DFT results

Li<sub>3</sub>P<sub>2</sub> (I4/mmm) was studied in r²SCAN, where its intrinsic resistivity at 300 K equals 38.3 micro-ohm cm. Mo<sub>2</sub>CSi (P-6m2) was studied in r²SCAN, where its intrinsic resistivity at 300 K equals 23.0 micro-ohm cm. Within PBEsol, L12 TiPd3 (Pm-3m) (-0.8% uniaxial strain along [001]) is found to have an intrinsic resistivity at 300 K of 11.6 micro-ohm cm. Within r²SCAN, fcc palladium (biaxially strained by -3% in the (001) plane) is found to have an intrinsic resistivity at 300 K of 9.6 micro-ohm cm. When unstrained Pd (Fm-3m) is measured, the resistivity is 11 μΩ cm (293 K). RbRhP (P4/nmm) was studied in PBEsol, where its intrinsic resistivity at 300 K equals 28.4 micro-ohm cm. Within PBEsol, La<sub>2</sub>CCl (R-3m) is found to have an intrinsic resistivity at 300 K of 35.8 micro-ohm cm. CsCl-type IrAl (biaxially strained by -0.5% in the (001) plane) was studied in r²SCAN, where its intrinsic resistivity at 300 K equals 3.3 micro-ohm cm. Within PBEsol, NaSr<sub>2</sub>Cu<sub>2</sub>I<sub>2</sub> (P-6m2) is found to have an intrinsic resistivity at 300 K of 28.5 micro-ohm cm.